compound & space group & method & result \\
\hline
Ni₆AlB₂ (nickel aluminum boride) & Immm & DFT-r2SCAN & plasma frequency 2.71 eV; root-mean-square Fermi velocity 2.61 ×10⁵ m/s; product of electrical resistivity ρ and carrier mean free path λ 18.8 ×10⁻¹⁶ Ω m²; lowest Drude plasma frequency 2.27 eV; Drude plasma energy (maximum over directions) 2.94 eV; ρλ along the most favorable axis 16.6 ×10⁻¹⁶ Ω m² \\
intermetallic Ni₃Pd₂In₈ & Cmmm & DFT-r2SCAN & plasma frequency 6.00 eV; root-mean-square Fermi velocity 8.19 ×10⁵ m/s; product of electrical resistivity ρ and carrier mean free path λ 11.7 ×10⁻¹⁶ Ω m²; lowest Drude plasma frequency 5.73 eV; Drude plasma energy (maximum over directions) 6.41 eV; ρλ along the most favorable axis 10.2 ×10⁻¹⁶ Ω m² \\
RhTe & P63/mmc & DFT-r2SCAN & plasma frequency 5.62 eV; root-mean-square Fermi velocity 6.59 ×10⁵ m/s; product of electrical resistivity ρ and carrier mean free path λ 11.0 ×10⁻¹⁶ Ω m²; lowest Drude plasma frequency 5.17 eV; Drude plasma energy (maximum over directions) 6.43 eV; ρλ along the most favorable axis 8.85 ×10⁻¹⁶ Ω m² \\
intermetallic BaIn₄Sn₃ & P4/mmm & DFT-r2SCAN & plasma frequency 5.16 eV; root-mean-square Fermi velocity 9.83 ×10⁵ m/s; product of electrical resistivity ρ and carrier mean free path λ 19.4 ×10⁻¹⁶ Ω m²; lowest Drude plasma frequency 1.91 eV; Drude plasma energy (maximum over directions) 6.17 eV; ρλ along the most favorable axis 13.8 ×10⁻¹⁶ Ω m² \\
intermetallic Ti₆RhGa & Amm2 & DFT-r2SCAN & plasma frequency 1.45 eV; root-mean-square Fermi velocity 1.35 ×10⁵ m/s; product of electrical resistivity ρ and carrier mean free path λ 34.3 ×10⁻¹⁶ Ω m²; lowest Drude plasma frequency 1.19 eV; Drude plasma energy (maximum over directions) 1.69 eV; ρλ along the most favorable axis 25.0 ×10⁻¹⁶ Ω m² \\
intermetallic Nb₄VMo₃ & Pmmm & DFT-r2SCAN & plasma frequency 5.28 eV; root-mean-square Fermi velocity 4.77 ×10⁵ m/s; product of electrical resistivity ρ and carrier mean free path λ 9.33 ×10⁻¹⁶ Ω m²; lowest Drude plasma frequency 4.20 eV; Drude plasma energy (maximum over directions) 6.20 eV; ρλ along the most favorable axis 7.05 ×10⁻¹⁶ Ω m² \\
intermetallic Ca₃MgAg₈ & R3m & DFT-r2SCAN & plasma frequency 4.76 eV; root-mean-square Fermi velocity 6.32 ×10⁵ m/s; product of electrical resistivity ρ and carrier mean free path λ 15.0 ×10⁻¹⁶ Ω m²; lowest Drude plasma frequency 4.47 eV; Drude plasma energy (maximum over directions) 5.29 eV; ρλ along the most favorable axis 12.8 ×10⁻¹⁶ Ω m² \\
intermetallic LaZrCo & P4/nmm & DFT-r2SCAN & plasma frequency 4.56 eV; root-mean-square Fermi velocity 4.41 ×10⁵ m/s; product of electrical resistivity ρ and carrier mean free path λ 10.9 ×10⁻¹⁶ Ω m²; lowest Drude plasma frequency 4.23 eV; Drude plasma energy (maximum over directions) 5.14 eV; ρλ along the most favorable axis 8.91 ×10⁻¹⁶ Ω m² \\
intermetallic Ti₅Al & Cmmm & DFT-r2SCAN & plasma frequency 2.12 eV; root-mean-square Fermi velocity 1.97 ×10⁵ m/s; product of electrical resistivity ρ and carrier mean free path λ 22.5 ×10⁻¹⁶ Ω m²; lowest Drude plasma frequency 1.77 eV; Drude plasma energy (maximum over directions) 2.29 eV; ρλ along the most favorable axis 18.7 ×10⁻¹⁶ Ω m² \\
Mg₂Ir₃Ge (magnesium iridium germanide) & R3̄m & DFT-r2SCAN & plasma frequency 3.64 eV; root-mean-square Fermi velocity 3.19 ×10⁵ m/s; product of electrical resistivity ρ and carrier mean free path λ 13.4 ×10⁻¹⁶ Ω m²; lowest Drude plasma frequency 3.00 eV; Drude plasma energy (maximum over directions) 4.67 eV; ρλ along the most favorable axis 9.38 ×10⁻¹⁶ Ω m² \\
Y4Zn3Sn & R-3m & DFT-r2SCAN & plasma frequency 2.63 eV; root-mean-square Fermi velocity 3.14 ×10⁵ m/s; product of electrical resistivity ρ and carrier mean free path λ 24.9 ×10⁻¹⁶ Ω m²; lowest Drude plasma frequency 2.27 eV; Drude plasma energy (maximum over directions) 2.79 eV; ρλ along the most favorable axis 22.5 ×10⁻¹⁶ Ω m² \\
intermetallic ScRhBi₂ & P4/nmm & DFT-r2SCAN & plasma frequency 4.46 eV; root-mean-square Fermi velocity 6.21 ×10⁵ m/s; product of electrical resistivity ρ and carrier mean free path λ 17.9 ×10⁻¹⁶ Ω m²; lowest Drude plasma frequency 3.32 eV; Drude plasma energy (maximum over directions) 4.93 eV; ρλ along the most favorable axis 15.2 ×10⁻¹⁶ Ω m² \\
Au6ZnSb & C2/m & DFT-r2SCAN & plasma frequency 6.10 eV; root-mean-square Fermi velocity 9.70 ×10⁵ m/s; product of electrical resistivity ρ and carrier mean free path λ 13.2 ×10⁻¹⁶ Ω m²; lowest Drude plasma frequency 5.68 eV; Drude plasma energy (maximum over directions) 6.38 eV; ρλ along the most favorable axis 12.3 ×10⁻¹⁶ Ω m² \\
Sr4Pd5P5 & Cmcm & DFT-r2SCAN & plasma frequency 3.16 eV; root-mean-square Fermi velocity 4.77 ×10⁵ m/s; product of electrical resistivity ρ and carrier mean free path λ 26.1 ×10⁻¹⁶ Ω m²; lowest Drude plasma frequency 2.21 eV; Drude plasma energy (maximum over directions) 4.27 eV; ρλ along the most favorable axis 15.1 ×10⁻¹⁶ Ω m² \\
BaSrAu₂P₂ (barium strontium gold phosphide) & P3̄m1 & DFT-r2SCAN & plasma frequency 1.02 eV; root-mean-square Fermi velocity 3.56 ×10⁵ m/s; product of electrical resistivity ρ and carrier mean free path λ 205 ×10⁻¹⁶ Ω m²; lowest Drude plasma frequency 0.41 eV; Drude plasma energy (maximum over directions) 1.22 eV; ρλ along the most favorable axis 151 ×10⁻¹⁶ Ω m² \\
intermetallic TiIrZn₂ & Pmmn & DFT-r2SCAN & plasma frequency 3.78 eV; root-mean-square Fermi velocity 4.38 ×10⁵ m/s; product of electrical resistivity ρ and carrier mean free path λ 16.0 ×10⁻¹⁶ Ω m²; lowest Drude plasma frequency 2.99 eV; Drude plasma energy (maximum over directions) 4.20 eV; ρλ along the most favorable axis 13.9 ×10⁻¹⁶ Ω m² \\
Sr2AgGa4Sn3 & P-4m2 & DFT-r2SCAN & plasma frequency 4.07 eV; root-mean-square Fermi velocity 7.04 ×10⁵ m/s; product of electrical resistivity ρ and carrier mean free path λ 23.8 ×10⁻¹⁶ Ω m²; lowest Drude plasma frequency 1.32 eV; Drude plasma energy (maximum over directions) 4.90 eV; ρλ along the most favorable axis 17.0 ×10⁻¹⁶ Ω m² \\
intermetallic Hf₄CoRu₃ & Pmmm & DFT-r2SCAN & plasma frequency 4.25 eV; root-mean-square Fermi velocity 5.67 ×10⁵ m/s; product of electrical resistivity ρ and carrier mean free path λ 16.5 ×10⁻¹⁶ Ω m²; lowest Drude plasma frequency 3.98 eV; Drude plasma energy (maximum over directions) 4.43 eV; ρλ along the most favorable axis 14.8 ×10⁻¹⁶ Ω m² \\
Sr₂MgOsO₆ (strontium magnesium osmium oxide) & I4/m & DFT-r2SCAN & plasma frequency 1.92 eV; root-mean-square Fermi velocity 2.25 ×10⁵ m/s; product of electrical resistivity ρ and carrier mean free path λ 31.3 ×10⁻¹⁶ Ω m²; lowest Drude plasma frequency 1.91 eV; Drude plasma energy (maximum over directions) 1.95 eV; ρλ along the most favorable axis 31.1 ×10⁻¹⁶ Ω m² \\
intermetallic Sc₅PtIn₄ & P4/mmm & DFT-r2SCAN & plasma frequency 3.98 eV; root-mean-square Fermi velocity 4.65 ×10⁵ m/s; product of electrical resistivity ρ and carrier mean free path λ 16.0 ×10⁻¹⁶ Ω m²; lowest Drude plasma frequency 3.54 eV; Drude plasma energy (maximum over directions) 4.18 eV; ρλ along the most favorable axis 14.7 ×10⁻¹⁶ Ω m² \\
Zr13In3 & Amm2 & DFT-r2SCAN & plasma frequency 2.58 eV; root-mean-square Fermi velocity 2.41 ×10⁵ m/s; product of electrical resistivity ρ and carrier mean free path λ 18.8 ×10⁻¹⁶ Ω m²; lowest Drude plasma frequency 1.95 eV; Drude plasma energy (maximum over directions) 2.93 eV; ρλ along the most favorable axis 15.0 ×10⁻¹⁶ Ω m² \\
Sc3Zr4TaN8 & R-3m & DFT-r2SCAN & plasma frequency 5.95 eV; root-mean-square Fermi velocity 7.60 ×10⁵ m/s; product of electrical resistivity ρ and carrier mean free path λ 11.3 ×10⁻¹⁶ Ω m²; lowest Drude plasma frequency 5.84 eV; Drude plasma energy (maximum over directions) 6.15 eV; ρλ along the most favorable axis 10.5 ×10⁻¹⁶ Ω m² \\
intermetallic CaSc₄Rh₅ & P4/mmm & DFT-r2SCAN & plasma frequency 4.52 eV; root-mean-square Fermi velocity 7.13 ×10⁵ m/s; product of electrical resistivity ρ and carrier mean free path λ 18.6 ×10⁻¹⁶ Ω m²; lowest Drude plasma frequency 4.41 eV; Drude plasma energy (maximum over directions) 4.74 eV; ρλ along the most favorable axis 17.4 ×10⁻¹⁶ Ω m² \\
intermetallic Sr₃Au₂In₉ & Immm & DFT-r2SCAN & plasma frequency 3.87 eV; root-mean-square Fermi velocity 6.77 ×10⁵ m/s; product of electrical resistivity ρ and carrier mean free path λ 23.4 ×10⁻¹⁶ Ω m²; lowest Drude plasma frequency 3.54 eV; Drude plasma energy (maximum over directions) 4.31 eV; ρλ along the most favorable axis 19.3 ×10⁻¹⁶ Ω m² \\
Mg2IrGa6 & P-3m1 & DFT-r2SCAN & plasma frequency 4.84 eV; root-mean-square Fermi velocity 7.37 ×10⁵ m/s; product of electrical resistivity ρ and carrier mean free path λ 16.5 ×10⁻¹⁶ Ω m²; lowest Drude plasma frequency 4.15 eV; Drude plasma energy (maximum over directions) 5.15 eV; ρλ along the most favorable axis 15.4 ×10⁻¹⁶ Ω m² \\
intermetallic Cr₃Ni & Pm3̄n & DFT-r2SCAN & plasma frequency 2.24 eV; root-mean-square Fermi velocity 1.92 ×10⁵ m/s; product of electrical resistivity ρ and carrier mean free path λ 19.7 ×10⁻¹⁶ Ω m² \\
Y2Au4Al3 & Cmce & DFT-r2SCAN & plasma frequency 3.15 eV; root-mean-square Fermi velocity 4.60 ×10⁵ m/s; product of electrical resistivity ρ and carrier mean free path λ 24.8 ×10⁻¹⁶ Ω m²; lowest Drude plasma frequency 2.20 eV; Drude plasma energy (maximum over directions) 4.18 eV; ρλ along the most favorable axis 15.4 ×10⁻¹⁶ Ω m² \\
τ-boride Ti₃Ni₂₀B₆ & - & DFT-r2SCAN & plasma frequency 2.51 eV; root-mean-square Fermi velocity 1.78 ×10⁵ m/s; product of electrical resistivity ρ and carrier mean free path λ 15.3 ×10⁻¹⁶ Ω m² \\
intermetallic MgPt₄CuAl₂ & R3̄m & DFT-r2SCAN & plasma frequency 6.91 eV; root-mean-square Fermi velocity 8.06 ×10⁵ m/s; product of electrical resistivity ρ and carrier mean free path λ 8.54 ×10⁻¹⁶ Ω m²; lowest Drude plasma frequency 6.47 eV; Drude plasma energy (maximum over directions) 7.12 eV; ρλ along the most favorable axis 8.15 ×10⁻¹⁶ Ω m² \\
AuVTe₄ (gold vanadium telluride) & P2₁/c & r²SCAN+rVV10 & plasma frequency 1.70 eV; root-mean-square Fermi velocity 2.90 ×10⁵ m/s; product of electrical resistivity ρ and carrier mean free path λ 62.6 ×10⁻¹⁶ Ω m²; lowest Drude plasma frequency 1.19 eV; Drude plasma energy (maximum over directions) 1.98 eV; ρλ along the most favorable axis 46.9 ×10⁻¹⁶ Ω m² \\
intermetallic HfPd₉Zn₂ & P4/mmm & DFT-r2SCAN & plasma frequency 4.35 eV; root-mean-square Fermi velocity 3.58 ×10⁵ m/s; product of electrical resistivity ρ and carrier mean free path λ 11.3 ×10⁻¹⁶ Ω m²; lowest Drude plasma frequency 3.33 eV; Drude plasma energy (maximum over directions) 4.78 eV; ρλ along the most favorable axis 9.90 ×10⁻¹⁶ Ω m² \\
La₃Cu₂Si₄ (lanthanum copper silicide) & C2/m & DFT-r2SCAN & plasma frequency 3.03 eV; root-mean-square Fermi velocity 4.14 ×10⁵ m/s; product of electrical resistivity ρ and carrier mean free path λ 23.8 ×10⁻¹⁶ Ω m²; lowest Drude plasma frequency 2.13 eV; Drude plasma energy (maximum over directions) 3.75 eV; ρλ along the most favorable axis 16.5 ×10⁻¹⁶ Ω m² \\